compound; symmetry; method; remark; result
Y₆InAs₂Te₃; C2/m; r²SCAN+rVV10; -; "energy above the hull (EAH) 48 meV atom⁻¹; cohesive energy 5.05 eV atom⁻¹; density of states at the Fermi level 0.31 per eV per atom; band-structure Sommerfeld coefficient γ_band 8.8 mJ/(mol K²); calculated density 5.91 g/cm³; formation enthalpy with spin-orbit coupling -1.523 eV atom⁻¹"
Nb₃Cu; Cmmm; GGA-PBEsol; -; "frequency of the lowest Γ-point optical mode (negative values denote imaginary frequencies) 89.53 1/cm; directionally averaged linear coefficient of thermal expansion (CTE) at 300 K 8.565 ppm/K; mean Gruneisen parameter ⟨γ⟩ (300 K) 1.803; C_p at 300 K 97.84 J/(mol K); third-law entropy at 298.15 K 132.40 J/(mol K)"
Y4Ni3C5; C2/m; r²SCAN; -; "energy above the hull (EAH) 48 meV atom⁻¹; cohesive energy 6.13 eV atom⁻¹; density of states at the Fermi level 0.44 per eV per atom; band-structure Sommerfeld coefficient γ_band 12.5 mJ/(mol K²); calculated density 5.61 g/cm³"
YPd₂Zn₂; I4/mmm; r²SCAN; -; "energy above the hull (EAH) 82 meV atom⁻¹; cohesive energy 3.70 eV atom⁻¹; density of states at the Fermi level 0.44 per eV per atom; band-structure Sommerfeld coefficient γ_band 5.15 mJ/(mol K²); calculated density 7.96 g/cm³"
CaPd₄Ga₆; P6̄m2; r²SCAN; -; "energy above the hull (EAH) 54 meV atom⁻¹; cohesive energy 3.83 eV atom⁻¹; density of states at the Fermi level 0.31 per eV per atom; band-structure Sommerfeld coefficient γ_band 8.0 mJ/(mol K²); calculated density 7.86 g/cm³"
Ag₅Zn₈ with copper occupying 3 out of 10 silver sites; -; r²SCAN; it fails the test of stability; "(V_compound − V_elements)/V_elements -1.95 %; formation energy (E_form) -0.0613 eV/atom; decomposition energy (compound minus competing phases) 0.00090 eV/atom"
3R-CuRhO₂; -; r²SCAN; -; "molar heat capacity at constant volume at 50 K 14.0 J/(mol K); molar heat capacity at constant volume at 100 K 31.2 J/(mol K); molar heat capacity at constant volume at 200 K 58.0 J/(mol K); molar heat capacity at constant volume at 298 K 74.4 J/(mol K); molar heat capacity at constant volume at 600 K 92.0 J/(mol K); molar heat capacity at constant volume at 1000 K 96.8 J/(mol K)"
YCu₂Sn; P6₃/mmc; r²SCAN; -; "energy above the hull (EAH) 78 meV atom⁻¹; cohesive energy 4.23 eV atom⁻¹; density of states at the Fermi level 0.47 per eV per atom; band-structure Sommerfeld coefficient γ_band 4.40 mJ/(mol K²); calculated density 7.48 g/cm³; formation enthalpy with spin-orbit coupling -0.433 eV atom⁻¹"
Ta₄CuP; P4/mcc; r²SCAN; -; "energy above the hull (EAH) 69 meV atom⁻¹; cohesive energy 6.90 eV atom⁻¹; density of states at the Fermi level 0.68 per eV per atom; band-structure Sommerfeld coefficient γ_band 9.54 mJ/(mol K²); calculated density 14.5 g/cm³; formation enthalpy with spin-orbit coupling -0.386 eV atom⁻¹"
SrGa2Sb2; R-3m; r²SCAN+rVV10; -; "energy above the hull (EAH) 12 meV atom⁻¹; cohesive energy 3.30 eV atom⁻¹; density of states at the Fermi level 0.017 per eV per atom; band-structure Sommerfeld coefficient γ_band 0.20 mJ/(mol K²); calculated density 5.37 g/cm³; formation enthalpy with spin-orbit coupling -0.583 eV atom⁻¹"
Sb₅₈Te₄₂ glass; -; r²SCAN+rVV10; a learned potential made the glass; "S_vib(300 K) 6.03 k_B per atom; zero-point energy 17.0 meV atom⁻¹"
Ti₂ZrVGe₂; P4̄m2; PBEsol+DMFT; -; coefficient of the T-linear term in the electronic heat capacity 18.510 mJ/(mol K²)